Compound; Space group; Method; Result
Ca3Si2As4; #15; DFT (r2SCAN); 46 component of the elastic stiffness tensor in Voigt notation -3.3 GPa
6H-Ba4Ta2O9; #176; DFT (r2SCAN); "11 component of the elastic stiffness tensor in Voigt notation 142 GPa; 12 component of the elastic stiffness tensor in Voigt notation 69.6 GPa; 13 component of the elastic stiffness tensor in Voigt notation 57.5 GPa; 33 component of the elastic stiffness tensor in Voigt notation 104 GPa; 44 component of the elastic stiffness tensor in Voigt notation 35.5 GPa"
MgHf2S4; #12; DFT (r2SCAN); "11 component of the elastic stiffness tensor in Voigt notation 117 GPa; 12 component of the elastic stiffness tensor in Voigt notation 34.2 GPa; 13 component of the elastic stiffness tensor in Voigt notation 57.8 GPa; 22 component of the elastic stiffness tensor in Voigt notation 163 GPa; 23 component of the elastic stiffness tensor in Voigt notation 51.1 GPa; 33 component of the elastic stiffness tensor in Voigt notation 131 GPa"
CoRhS4; #14; DFT (r2SCAN); 46 component of the elastic stiffness tensor in Voigt notation -0.2 GPa
Cu4ZnFeGe2S8; #38; r2SCAN and HSE06; "11 component of the elastic stiffness tensor in Voigt notation 145 GPa; 12 component of the elastic stiffness tensor in Voigt notation 40.0 GPa; 13 component of the elastic stiffness tensor in Voigt notation 67.2 GPa; 22 component of the elastic stiffness tensor in Voigt notation 145 GPa; 23 component of the elastic stiffness tensor in Voigt notation 67.2 GPa; 33 component of the elastic stiffness tensor in Voigt notation 112 GPa"
Zr3Au4Al2; #12; DFT (r2SCAN); "11 component of the elastic stiffness tensor in Voigt notation 209 GPa; 12 component of the elastic stiffness tensor in Voigt notation 106 GPa; 13 component of the elastic stiffness tensor in Voigt notation 101 GPa; 22 component of the elastic stiffness tensor in Voigt notation 267 GPa; 23 component of the elastic stiffness tensor in Voigt notation 102 GPa; 33 component of the elastic stiffness tensor in Voigt notation 190 GPa"
Sc2MoCr; #99; DFT (r2SCAN); "11 component of the elastic stiffness tensor in Voigt notation 176 GPa; 12 component of the elastic stiffness tensor in Voigt notation 12.7 GPa; 13 component of the elastic stiffness tensor in Voigt notation 48.5 GPa; 33 component of the elastic stiffness tensor in Voigt notation 116 GPa; 44 component of the elastic stiffness tensor in Voigt notation 44.2 GPa; 66 component of the elastic stiffness tensor in Voigt notation 24.0 GPa"
MnTi3Sn2(PO4)6; #146; r2SCAN+U; "11 component of the elastic stiffness tensor in Voigt notation 95.6 GPa; 12 component of the elastic stiffness tensor in Voigt notation 4.4 GPa; 13 component of the elastic stiffness tensor in Voigt notation 37.3 GPa; 33 component of the elastic stiffness tensor in Voigt notation 120 GPa; 44 component of the elastic stiffness tensor in Voigt notation 43.6 GPa; 14 component of the elastic stiffness tensor in Voigt notation -3.2 GPa"
Y10Ge3Sb3; #189; DFT (r2SCAN); "11 component of the elastic stiffness tensor in Voigt notation 148 GPa; 12 component of the elastic stiffness tensor in Voigt notation 52.2 GPa; 13 component of the elastic stiffness tensor in Voigt notation 35.2 GPa; 33 component of the elastic stiffness tensor in Voigt notation 115 GPa; 44 component of the elastic stiffness tensor in Voigt notation 45.7 GPa"
C5H12CdCl3N; #9; r2SCAN+rVV10; 46 component of the elastic stiffness tensor in Voigt notation -1.1 GPa
HfTiSnO6; P42nm; DFT (r2SCAN); "11 component of the elastic stiffness tensor in Voigt notation 279 GPa; 12 component of the elastic stiffness tensor in Voigt notation 189 GPa; 13 component of the elastic stiffness tensor in Voigt notation 157 GPa; 33 component of the elastic stiffness tensor in Voigt notation 459 GPa; 44 component of the elastic stiffness tensor in Voigt notation 107 GPa; 66 component of the elastic stiffness tensor in Voigt notation 218 GPa"
Mn2FeV3(PO4)6; #1; r2SCAN+U; "24 component of the elastic stiffness tensor in Voigt notation -4.1 GPa; 25 component of the elastic stiffness tensor in Voigt notation 0.9 GPa; 26 component of the elastic stiffness tensor in Voigt notation -15.0 GPa; 34 component of the elastic stiffness tensor in Voigt notation -5.7 GPa; 35 component of the elastic stiffness tensor in Voigt notation -12.5 GPa; 36 component of the elastic stiffness tensor in Voigt notation -2.5 GPa"